SbF$_4$ (P2$_1$/c, #14) was studied in HSE06, where its theoretical band-gap energy equals 4.89 eV.

La$_2$CoGa$_8$ (P4/mmm, #123) (ε_[100] = +2%, uniaxial) was studied in MS2, where its average DOS within approximately ±0.4 eV of the Fermi level equals 0.409 states/eV per atom.

Within r2SCAN, Sc$_2$IrAuC (P4/mmm, #123) is found to have an average Bader volume of Sc of 10.4 Å³, an average Bader volume of Ir of 21.6 Å³, an average Bader volume of Au of 27.8 Å³ and an average Bader volume of C of 11.2 Å³.

Within r²SCAN+U, Fe$_3$Al$_5$O$_{12}$ (C2/m, #12) is found to have a total magnetic moment per atom of 0.00 μB/atom.

The (001) surface of MnRhSi (Pnma) (ending in Mn over Si) was studied in r2SCAN, where its E$_{surf}$ equals 1.93 J/m2.

Na$_2$CuPt$_2$O$_6$ (C2/m, #12) was studied in r²SCAN+U, where its Cu 3d orbital occupancy per atom equals 9.2, its occupied Cu 3d band centre relative to the VBM equals -3.43 eV, its Pt 5d orbital occupancy per atom equals 7.7, its occupied Pt 5d band centre relative to the VBM equals -3.52 eV, its O 2p orbital occupancy per atom equals 5.0 and its occupied O 2p band centre relative to the VBM equals -3.53 eV.

Within r2SCAN, Zr$_4$Ti$_4$Ag$_3$Hg (I4mm, #107) is found to have a V/N of 19.4 Å^3/atom.

Within r2SCAN, Ag$_2$CuSnS$_4$ (I$\bar{4}$, #82) is found to have an ω$_p$ of 2.45 eV, a Fermi velocity v$_F$ (rms) of 2.80 ×10⁵ m/s, a ρλ of 24.9 ×10⁻¹⁶ Ω m², a minimum plasma energy ħω_p of 2.40 eV, a largest principal plasma frequency of 2.47 eV and a best-axis ρλ of 24.3 ×10⁻¹⁶ Ω m².

Within r2SCAN, Fe2TiSn (P4/mmm) is found to have an interband part of Im ε(ω) at a photon energy of 3 eV of 15 and an interband part of Im ε(ω) at a photon energy of 5 eV of 6.4.

Within r2SCAN, V$_2$In (I4/mmm, #139) is found to have a real permittivity ε′ at 633 nm of 16 and an imaginary part of the dielectric function at 633 nm of 27.

Within r²SCAN+rVV10, MgTi$_2$O$_5$(001) (Cmcm) with a Ni$_3$C(01$\bar{1}$2) (R$\bar{3}$c) overlayer is found to have a minimum interfacial distance of 1.82 Å and an interface dipole potential of 0.14 eV.

Within SevenNet-0 (machine-learned potential), CsPdI$_3$ (C2/m, #12) (remark: doubtful: it relaxed to a cell whose proportions differ from the given one's by over 8%) is found to have a ΔH$_f$ of -0.94 eV/atom.

Within r²SCAN+rVV10, In$_3$Bi$_2$ (C2/c, #15) is found to have an unscreened free-electron (Drude) plasma energy of 4.17 eV, a smallest principal Drude plasma energy ħω_p of 3.44 eV, a lowest plasmon excitation energy of 11.93 eV, a negative of the ratio of the real to the imaginary part of the permittivity at 633 nm of 0.41, an α$_s$ (opaque sample) of 31 % and a T$_{lum}$ (film thickness 10 nm) of 14 %.

Within r²SCAN+rVV10, Na$_2$Ge(OH)$_6$ (P$\bar{3}$, #147) is found to have a total magnetic moment per atom of 0.00 μB/atom.

Rb$_2$KTl$_3$F$_6$ (C2/m, #12) was studied in r2SCAN, where its theoretical direct band gap equals 3.99 eV and its theoretical band gap with SOC equals 3.75 eV.

CoAl$_2$Se$_4$ (R$\bar{3}$m, #166) was studied in r²SCAN+rVV10, where its effective mass of electrons equals 6.50 m0.